DFT results

- Heusler Rh2MnSn in Fm-3m, (100) surface, ending in 2 Rh over MnSn and, on the other side, ending in MnSn over 2 Rh: r²SCAN averaged surface energy E_surf 2.11 J m⁻², mean tensile surface stress averaged over in-plane directions 2.9 N/m
- Cl6 Pb1 Tc1 in C2/m, No. 12: r2SCAN+rVV10 average atomic basin volume of lead from Bader analysis 25.6 Å^3, average atomic basin volume of technetium from Bader analysis 12.3 Å^3, average atomic basin volume of chlorine from Bader analysis 29.2 Å^3